We ran hybrid DFT (HSE06) on cubic ordered Zr0.5Ti0.5Zn2 (F-43m) and found that its unit cell volume is 385.5 Å³ and its number of atoms in the cell is 24.

When tetragonal Ti2Sn3O10 (P42/mnm) is calculated with DFT (r2SCAN), the cell volume V is 342.6 Å³ and the number of atoms in the cell is 30.

When Pt2CdIn3Zn2 (I4mm) is calculated with DFT-PBEsol, the conventional cell volume is 286.5 Å³ and the number of formula units Z is 2.

When rhombohedral Zn3Ga2Se6 (R3) is calculated with DFT (r2SCAN), the cell volume (hexagonal axes) is 790.5 Å³ and the number of atoms in the cell is 33.

When monoclinic Rb2K3TlF6 (C2/m) is calculated with DFT (r2SCAN), the unit cell volume (Z = 2) is 489.8 Å³.

When cubic NbMo (Pm-3m) is calculated with revTPSS, the cell volume V is 32.92 Å³ and the number of atoms in the cell is 2.

When trigonal YSc5N6 (P-3m1) is calculated with hybrid DFT (HSE06), the volume of the conventional unit cell is 141.9 Å³ and the number of formula units Z is 1.

We ran r2SCAN+SOC on tetragonal Ag2ZnSnS4 (I-4) and found that its unit cell volume is 367.4 Å³ and its number of formula units Z is 2.